Q: What does r²SCAN give for Th3TiN4 (Pmmm)?
A: The unit cell volume (8 atoms) is 125.8 Å³.

Task: estimate the PET-MAD-S 1.6 (machine-learned potential) result for InGaS3 (R32).
Answer: cell volume V (hexagonal axes) 605.0 Å³ and number of atoms in the cell 30